ZrTaSiGe3 (Pmm2), superlattice with 2/2 periodicity by HSE06 → density of states within about 0.4 eV of the Fermi level 0.387 states/eV per atom
Rb4K2Be2O5 (C2/m) by r²SCAN → energy above hull 7 meV/atom, cohesive energy 3.82 eV/atom, density 3.58 g/cm³
Sc4BiS2 (Cmcm) by r²SCAN → absorption of a small sphere in water (400 to 700 nm) 22 μm²/μm³, absorption of a small sphere in water (700 to 1350 nm) 7.8 μm²/μm³
SrPt2GaAl (I-4m2) by r²SCAN → states at Fermi level with spin-orbit coupling 0.43 per eV per atom
Y2MgSe4 spinel, Ca replacing Y (Ca_{Y}) by r²SCAN+rVV10 with HSE06 band edges (remark: further charges may be stable) → unpaired electrons (charge 0) 1, unpaired electrons (charge -1) 0.00
CaBi6O4(PO4)4 (P-1) by r²SCAN → formation energy -2.1 eV per atom
Y2Mo2Ge2C (C2/m) by r²SCAN → elastic constant (C11) 262 GPa, elastic constant (C12) 124 GPa, elastic constant (C13) 65.6 GPa, elastic constant (C22) 193 GPa, elastic constant (C23) 90.5 GPa, elastic constant (C33) 230 GPa
AgMnF4 (P21/c) by r²SCAN+U shifted to the HSE06 gap → refractive index at long wavelengths 1.75, electronic permittivity 3.07, refractive index at 589 nm 1.83, birefringence at long wavelengths 0.121, birefringence at 589 nm 0.173, Abbe number 9.1